Computed values

C6H4O4N2·H2O [P-1] / r²SCAN+rVV10 / density: 1.80 g/cm³ / energy above competing phases: 223 meV/atom / cohesive energy: 4.97 eV/atom
a-Si0.62Ca0.38O1.14N0.32 / r²SCAN+rVV10 (remark: a learned potential made the glass) / density: 2.757 g/cm³ / Young's modulus: 89.263 GPa / mean coordination of the cations: 4.779 / mean bond length: 2.023 Å / formation energy: -2.717 eV/atom
Sr4As2O [I4/mmm] / r²SCAN+rVV10 / density: 4.52 g/cm³ / energy above competing phases: -44 meV/atom / cohesive energy: 4.27 eV/atom
chalcopyrite SnMgAs2 [I-42d] / r²SCAN+rVV10 / density: 4.45 g/cm³ / energy above competing phases: -23 meV/atom / cohesive energy: 3.24 eV/atom
a-Se40Ge39Ga21 / r²SCAN+rVV10 (remark: a learned potential made the glass) / density: 4.976 g/cm³ / Young's modulus: 50.284 GPa / mean coordination: 3.423 / mean bond length: 2.479 Å / formation energy: -0.227 eV/atom
Hf2O3Se [P4/nmm] / r²SCAN+rVV10 / density: 10.56 g/cm³ / energy above competing phases: 75 meV/atom / cohesive energy: 7.31 eV/atom
HfGaTe [P4/nmm] / PBEsol / density: 10.04 g/cm³ / energy above competing phases: 44 meV/atom / states at Fermi level: 0.45 per eV per atom
Nb3TeBr3Cl4 [P3m1] / r²SCAN+D4 / density: 4.47 g/cm³ / energy above competing phases: 26 meV/atom
KLi2Bi [Pmmn] / HSE06 / density: 3.742 g/cm³ / mean distance to the nearest neighbour: 3.024 Å / lattice constant a: 4.857 Å / lattice constant b: 7.188 Å / lattice constant c: 6.659 Å / mean distance from the K site to its 12 nearest neighbours: 3.742 Å
HfSnO4 [I41/a] / r²SCAN+rVV10 / density: 8.91 g/cm³ / energy above competing phases: 80 meV/atom / cohesive energy: 6.42 eV/atom
CoFeTi2Si [C2/m] / r2SCAN / density: 6.10 g/cm³ / energy above competing phases: 80 meV/atom / cohesive energy: 5.19 eV/atom / states at Fermi level: 0.68 per eV per atom
GaSrAsO [P6_3mc] / r2SCAN / density: 4.97 g/cm³ / energy above competing phases: -87 meV/atom / cohesive energy: 4.39 eV/atom